DFT results

first-order quasi-harmonic phonons in HSE06 (with r2SCAN's k-mesh correction) run on K4Zn3F10 in I4/mmm finished: proportion of the positive thermal expansion contribution cancelled by negative-Grüneisen phonons at 300 K in HSE06 = 0.00 %